Formula; Space group; Theory; Result
fluorite-type PtIn2; -; r2SCAN; "unit-cell volume 262.9 Å³; number of atoms in the cell 12; volume per atom 21.91 Å³"
monoclinic Sc3Au2AlZn3; Cm; MACE-MPA-0 (machine-learned potential); unit-cell volume (18 atoms) 327.8 Å³
tetragonal Sr2MgRhO6; I4/m; r2SCAN; "unit-cell volume (Z = 2) 242.6 Å³; volume per atom 12.13 Å³"
orthorhombic RbLaCuO3; Imm2; PBEsol; unit-cell volume (Z = 2) 182.6 Å³
hexagonal Fe3Ge2; P-6m2; r2SCAN; "unit-cell volume 68.75 Å³; number of formula units Z 1"
orthorhombic BaWO4; Cmcm; r2SCAN; "unit-cell volume (24 atoms) 462.2 Å³; volume per atom 19.26 Å³"
Ta2Te; P4/nmm; rev-vdW-DF2; "unit-cell volume 129.4 Å³; number of atoms in the cell 6; volume per atom 21.56 Å³"
triclinic Ga4AlAs2N3; P1; r2SCAN; unit-cell volume (Z = 1) 149.1 Å³
monoclinic Li2HgZnGa2S6; C2; HSE06; "unit-cell volume 500.9 Å³; number of formula units Z 2; volume per atom 20.87 Å³"
Mo2STe3; P3m1; rev-vdW-DF2; unit-cell volume (6 atoms) 139.3 Å³
tetragonal WNbSi4; I41/amd; r2SCAN; "unit-cell volume 335.5 Å³; number of formula units Z 4; volume per atom 13.98 Å³"
rhombohedral ZnBi2Se4; R-3m; PBEsol+D3; unit-cell volume (hexagonal axes, 21 atoms) 520.3 Å³
orthorhombic ordered Ta0.5Nb0.5N; Imm2; PBE; "unit-cell volume 87.50 Å³; number of atoms in the cell 8"
trigonal Al2B6N5P3; P3m1; MACE-MPA-0 (machine-learned potential); unit-cell volume (16 atoms) 149.7 Å³
tetragonal LaInOSe2; P4/nmm; PBEsol; "unit-cell volume (10 atoms) 223.7 Å³; volume per atom 22.37 Å³"
orthorhombic HgSn3TeSe3; Amm2; PBEsol; "unit-cell volume (Z = 2) 425.0 Å³; volume per atom 26.56 Å³"
RbGeI3; Pm-3m; PET-OMAD-S (machine-learned potential); "unit-cell volume 196.2 Å³; number of formula units Z 1; volume per atom 39.24 Å³"
rhombohedral Ag2CdPuO6; R-3; r2SCAN; unit-cell volume (hexagonal axes, Z = 3) 404.7 Å³
TiPt3Sb5; P63/mmc; r2SCAN+rVV10; unit-cell volume (18 atoms) 394.2 Å³
tetragonal YZr2N3; I4/mmm; AM05; "unit-cell volume 149.8 Å³; number of atoms in the cell 12; volume per atom 12.48 Å³"
hexagonal Ti3W2B4C3; P-6m2; r2SCAN; "unit-cell volume 113.4 Å³; number of atoms in the cell 12"
HgMg2S2Te; P3m1; HSE06; "unit-cell volume 160.5 Å³; number of atoms in the cell 6; volume per atom 26.75 Å³"
orthorhombic BaYCuS3; Cmcm; r2SCAN; "unit-cell volume 555.6 Å³; number of atoms in the cell 24"
monoclinic La4Pd4Zn3Sn; Pm; r2SCAN; unit-cell volume (Z = 1) 266.5 Å³
Ba2Si3O8; P21/c; r2SCAN; unit-cell volume (Z = 4) 819.0 Å³
rhombohedral YAu4In3; R-3m; r2SCAN; "unit-cell volume (hexagonal axes) 507.1 Å³; number of atoms in the cell 24"
CsTa2Se4; Pmmn; r2SCAN; "unit-cell volume 778.7 Å³; number of formula units Z 4"
HfRuRhGa; F-43m; r2SCAN; "unit-cell volume 242.2 Å³; number of formula units Z 4"
monoclinic Sc2Ti3Si4; P21/c; r2SCAN; unit-cell volume (18 atoms) 295.7 Å³
monoclinic C13H19ClO4; P21; r2SCAN+rVV10; unit-cell volume (Z = 2) 640.8 Å³
stannite Cu2FeSnS4; -; PBE; "unit-cell volume 321.5 Å³; number of formula units Z 2"
orthorhombic PbVO3Cl; Pnma; r2SCAN+D4; unit-cell volume (Z = 4) 382.8 Å³